Simulation summary

Task: estimate the r2SCAN result for EuSeO3 (Ama2).
Answer: D_calc 6.16 g cm⁻³ and E_coh per atom 4.63 eV/atom

Task: estimate the r2SCAN result for MgLa3N (Pm-3m).
Answer: r2SCAN resistivity of a square wire of width 8 nm at 300 K 56.6 uOhm cm